Calculated properties

When Li$_{4}$AgAu$_{3}$S$_{4}$ (C2/m) is calculated with DFT (PBEsol), the unit-cell volume (Z = 2) is 445.7 Å³.

When Ba$_{3}$Sr$_{2}$SnS$_{6}$ (C2) is calculated with DFT (PBEsol), the unit-cell volume (Z = 2) is 692.0 Å³.

When ZnSc$_{2}$SSe$_{3}$ (P1) is calculated with DFT (r2SCAN), the unit-cell volume is 191.1 Å³ and the number of atoms in the cell is 7.

We ran PET-OMat-S (machine-learned potential) on Fe$_{4}$MnNi$_{2}$ (R$\bar{3}$m) and found that its unit-cell volume (hexagonal axes) is 238.5 Å³ and its number of atoms in the cell is 21.

We ran DFT (r2SCAN) on Mn$_{4}$Co$_{3}$Po (P4mm) and found that its unit-cell volume is 256.3 Å³ and its number of atoms in the cell is 16.

When BiCdO$_{2}$Cl (P2$_{1}$/m) is calculated with DFT (r2SCAN), the unit-cell volume (10 atoms) is 190.1 Å³.

We ran r²SCAN+U on Mn7O6F2 (Cm) and found that its unit-cell volume (30 atoms) is 353.7 Å³.

We ran DFT (r2SCAN) on MgMn$_{3}$As$_{2}$ (P4/nmm) and found that its unit-cell volume (Z = 2) is 199.1 Å³ and its volume per atom is 16.59 Å³.

We ran DFT (r2SCAN) on Sc$_{4}$O$_{4}$SeS$_{2}$ (Pc) and found that its unit-cell volume is 321.2 Å³ and its number of formula units Z is 2.

When LiScSe$_{2}$ (Pm) is calculated with r²SCAN+rVV10, the unit-cell volume (20 atoms) is 409.2 Å³ and the volume per atom is 20.46 Å³.

When SrCaSCl$_{2}$ (P2/m) is calculated with rVV10, the unit-cell volume (10 atoms) is 275.8 Å³ and the volume per atom is 27.58 Å³.

We ran PET-OMAD-S (machine-learned potential) on Heusler ScCu2Ga (Fm-3m) and found that its unit-cell volume (Z = 4) is 226.9 Å³.

We ran rev-vdW-DF2 on Mo3SnS8 (P-6m2) and found that its unit-cell volume (12 atoms) is 226.9 Å³ and its volume per atom is 18.91 Å³.

We ran r²SCAN+U+rVV10 on the potassium iron palladium iodide KFe2PdI8 (P-1, triclinic) and found that its unit-cell volume (Z = 1) is 441.5 Å³ and its volume per atom is 36.79 Å³.

When Bi$_{2}$MnHfS$_{6}$ (P2$_{1}$/c) is calculated with r²SCAN+rVV10, the unit-cell volume (40 atoms) is 915.6 Å³.

We ran DFT (PBEsol) on Mg$_{2}$LuAu$_{2}$Ga$_{2}$ (R$\bar{3}$m) and found that its unit-cell volume (hexagonal axes, Z = 3) is 398.9 Å³.